DFT results

## Ge4Ir2Ni (C2/m)
MACE-MPA-0 (machine-learned potential) results
unit-cell volume: 237.7 Å³
number of atoms in the cell: 14

## Cl2HgNO3Rb (P6_3/mmc)
r²SCAN+rVV10 results
unit cell volume: 313.3 Å³
number of atoms in the cell: 16

## Al6Cu (C2/m)
MACE-MPA-0 (machine-learned potential) results
unit cell volume (Z = 2): 219.5 Å³

## SrBeSi (P63/mmc)
r²SCAN results
cell volume (6 atoms): 129.8 Å³

## Pd3TeS2 (R32)
PET-OMAD-S (machine-learned potential) results
conventional cell volume (hexagonal axes, Z = 6): 633.6 Å³

## AsBaBrCa (R-3m)
SevenNet-0 (machine-learned potential) results
unit cell volume (hexagonal axes, 24 atoms): 855.7 Å³

## wurtzite SeZn
r²SCAN results
volume of the conventional unit cell: 91.12 Å³
number of atoms in the cell: 4

## ClSbSe (C2/m)
PET-MAD-S 1.6+D3(BJ) (machine-learned potential) results
conventional cell volume: 327.7 Å³
number of formula units Z: 4